Simulation summary

Calculations on monoclinic Sr₂In₂O₅ (C2/m) with r2SCAN yield an upper limit of the phonon spectrum of 606 1/cm, an ωLO,max at Γ of 606 1/cm, an average phonon frequency of 274 1/cm, a Debye temperature from the mean lattice vibrational frequency of 527 K, a maximum phonon gap width Δω_max of 0 1/cm and a vibrational energy at 0 K of 51.0 meV atom⁻¹.
Calculations on rock-salt caesium iodide with r2SCAN+rVV10 yield an upper limit of the phonon spectrum of 91 1/cm, an ωLO,max at Γ of 91 1/cm, an average phonon frequency of 52 1/cm, a Debye temperature from the mean lattice vibrational frequency of 99 K, a maximum phonon gap width Δω_max of 0 1/cm and a vibrational energy at 0 K of 9.6 meV atom⁻¹. Experimentally, CsI (CsCl type, Pm-3m) has a zone-centre LO phonon of 85 cm⁻¹ (infrared reflectivity oscillator fit) and a Debye temperature of 120 K (calorimetric).
With r2SCAN, we obtain for cubic Ba₂LuSbO₆ (Fm-3m) an upper limit of the phonon spectrum of 757 1/cm, an average phonon frequency of 294 1/cm, a Debye temperature from the mean lattice vibrational frequency of 564 K, a maximum phonon gap width Δω_max of 110 1/cm, a vibrational energy at 0 K of 54.7 meV atom⁻¹ and a specific heat capacity at constant volume cV (T = 298 K) of 0.306 J g⁻¹ K⁻¹.
With r2SCAN+rVV10, we obtain for rhombohedral Rb₄HgBi₂ (R-3m) an upper limit of the phonon spectrum of 168 1/cm, an ωLO,max at Γ of 168 1/cm, an average phonon frequency of 60 1/cm, a Debye temperature from the mean lattice vibrational frequency of 114 K, a maximum phonon gap width Δω_max of 49 1/cm and a vibrational energy at 0 K of 11.1 meV atom⁻¹.
Calculations on CdZnTe2 (Cm) with r2SCAN+rVV10 yield an upper limit of the phonon spectrum of 193 1/cm, an ωLO,max at Γ of 193 1/cm, an average phonon frequency of 113 1/cm, a Debye temperature from the mean lattice vibrational frequency of 217 K, a maximum phonon gap width Δω_max of 0 1/cm and a vibrational energy at 0 K of 21.1 meV atom⁻¹.
Calculations on Mn2GaAl (Pmmm) with r2SCAN yield an upper limit of the phonon spectrum of 358 1/cm, an average phonon frequency of 206 1/cm, a Debye temperature from the mean lattice vibrational frequency of 394 K, a maximum phonon gap width Δω_max of 0 1/cm, a vibrational energy at 0 K of 38.2 meV atom⁻¹ and a specific heat capacity at constant volume cV (T = 298 K) of 0.442 J g⁻¹ K⁻¹.
With r2SCAN, we obtain for CsCl-type iron rhodium an upper limit of the phonon spectrum of 274 1/cm, an average phonon frequency of 181 1/cm, a Debye temperature from the mean lattice vibrational frequency of 347 K, a maximum phonon gap width Δω_max of 0 1/cm, a vibrational energy at 0 K of 33.7 meV atom⁻¹ and a specific heat capacity at constant volume cV (T = 298 K) of 0.294 J g⁻¹ K⁻¹.
Calculations on orthorhombic Co₂(TeO₃)F₂ (Pnma) with r2SCAN+U yield an upper limit of the phonon spectrum of 793 1/cm, an average phonon frequency of 305 1/cm, a Debye temperature from the mean lattice vibrational frequency of 586 K, a maximum phonon gap width Δω_max of 103 1/cm, a vibrational energy at 0 K of 56.8 meV atom⁻¹ and a specific heat capacity at constant volume cV (T = 298 K) of 0.491 J g⁻¹ K⁻¹.
Calculations on monoclinic Na₅AgGe₂S₇ (C2/c) with r2SCAN yield an upper limit of the phonon spectrum of 434 1/cm, an ωLO,max at Γ of 434 1/cm, an average phonon frequency of 182 1/cm, a Debye temperature from the mean lattice vibrational frequency of 349 K, a maximum phonon gap width Δω_max of 69 1/cm and a vibrational energy at 0 K of 33.8 meV atom⁻¹.
With r2SCAN+U, we obtain for LiV(PO4)F (P-1) an upper limit of the phonon spectrum of 1194 1/cm, an ωLO,max at Γ of 1177 1/cm, an average phonon frequency of 458 1/cm, a Debye temperature from the mean lattice vibrational frequency of 878 K, a maximum phonon gap width Δω_max of 269 1/cm and a vibrational energy at 0 K of 85.2 meV atom⁻¹.
With r2SCAN, we obtain for monoclinic BaMg₂Ga₂N₄ (Cm) an upper limit of the phonon spectrum of 704 1/cm, an ωLO,max at Γ of 696 1/cm, an average phonon frequency of 350 1/cm, a Debye temperature from the mean lattice vibrational frequency of 671 K, a maximum phonon gap width Δω_max of 0 1/cm and a vibrational energy at 0 K of 65.0 meV atom⁻¹.
With r2SCAN+rVV10, we obtain for orthorhombic CaLaAgTe₂Se (Cmcm) an upper limit of the phonon spectrum of 195 1/cm, an ωLO,max at Γ of 195 1/cm, an average phonon frequency of 105 1/cm, a Debye temperature from the mean lattice vibrational frequency of 201 K, a maximum phonon gap width Δω_max of 0 1/cm and a vibrational energy at 0 K of 19.5 meV atom⁻¹.